crystal, space group, theory, result
baddeleyite-type ScOF, -, r2SCAN meta-GGA, Sc-projected ⟨ωph⟩ 298 cm-1; O-projected ⟨ωph⟩ 465 cm-1; F-projected ⟨ωph⟩ 284 cm-1
cubic In2MgCa, Fm-3m, r2SCAN meta-GGA, Ca-projected ⟨ωph⟩ 164 cm-1; Mg-projected ⟨ωph⟩ 162 cm-1; In-projected ⟨ωph⟩ 79 cm-1